DFT results

At the r2SCAN level, Sc8PSe3S4 [R-3m] shows an unscreened Drude plasma energy of 3.73 eV, a lowest principal unscreened plasma frequency of 3.62 eV, a lowest plasmon frequency of 19.02 eV, a plasmonic FOM (−Re ε/Im ε) at 633 nm of 0.83, a solar absorptance αs (opaque) of 46 % and a luminous transmittance T_lum for a 10 nm thin film of 70 %.